Computed values

According to SevenNet-l3i5 (machine-learned potential), Mo1 Na2 O2 S2 (C2/c) has a unit cell volume (Z = 4) of 633.1 Å³.
According to GGA-PBEsol, CaNi4B (P6/mmm) has a unit cell volume (12 atoms) of 144.5 Å³.
According to BLYP, IrAgCu2 (P2/m) has a unit cell volume (4 atoms) of 60.56 Å³ and a volume per atom of 15.14 Å³.
According to r²SCAN, Rb2 S3 Si1 (C2/m) has a unit cell volume (24 atoms) of 720.7 Å³.
According to GGA-PBEsol, Co1 Fe1 Ni4 (Pmmm) has a unit cell volume of 62.97 Å³ and a number of atoms in the cell of 6.
According to MACE-MPA-0 (machine-learned potential), Au1 O6 Sb1 Zr2 (P4/mmm) has a unit cell volume (10 atoms) of 140.9 Å³ and a volume per atom of 14.09 Å³.
According to PET-OMat-S (machine-learned potential), Ir2 La2 Li1 Mg1 Si4 (C222) has a unit cell volume (20 atoms) of 366.5 Å³ and a volume per atom of 18.32 Å³.
According to PET-MAD-S 1.6 (machine-learned potential), hcp Hf (P6_3/mmc) has a unit cell volume (2 atoms) of 45.03 Å³ and a volume per atom of 22.52 Å³.
According to r2SCAN+D4, Ca1 Si1 Zn1 (Cmcm) has a unit cell volume of 249.7 Å³ and a number of atoms in the cell of 12.
According to r2SCAN+U, F6 V1 W1 (R-3) has a unit cell volume (hexagonal axes, Z = 3) of 326.6 Å³.
At the r²SCAN level, pyrite PtP2 shows a unit cell volume of 187.4 Å³, a number of atoms in the cell of 12 and a volume per atom of 15.62 Å³.
At the r²SCAN level, In24 Sn5 (I4/m) shows a unit cell volume of 1557 Å³ and a number of formula units Z of 2.